According to r2SCAN+U, Li2BaCoO4 [I-42m] has an E_hull of 71 meV/atom and a density ρ of 4.39 g/cc. According to r2SCAN and r2SCAN+rVV10, CuAlBr4 [P-42c] has an ε(0) of 4.9.